Compound & Symmetry & Theory & Remark & Result \\
\hline
ordered Hf2Ge0.5Si0.5 & P4/mcc & TM & doubtful & electronic density of states near the Fermi level (within about 0.4 eV) 0.415 states/eV per atom \\
NaLa2BiSe2 & P-3m1 & Meep, on r2SCAN with the gap of HSE06 & - & extinction ratio of the wire grid at 248 nm 35.8 dB; wire-grid transmittance T at λ = 248 nm 44 % \\